1. orthorhombic SrErGa [Pnma]: r2SCAN unit cell volume 358.0 Å³, number of formula units Z 4